First-principles data

Hf1 S4 Te1 (space group C2/m, #12) by r²SCAN+D3(BJ) (remark: without LO-TO splitting) -> highest Γ-point phonon frequency 326 1/cm
Ba5 Cd2 O2 Sb4 (space group C2/m, #12) by HSE06 + SOC -> Seebeck coefficient S (undoped, DOS scattering, 300 K) -126 μV K⁻¹, Seebeck coefficient S (undoped, DOS scattering, 600 K) -162 μV K⁻¹, Seebeck coefficient S (undoped, DOS scattering, 900 K) -184 μV K⁻¹